First-principles data

Calculations on Co<sub>4</sub>Pd [#63] with MEAM (force field) yield a unit-cell volume (20 atoms) of 238.1 Å³.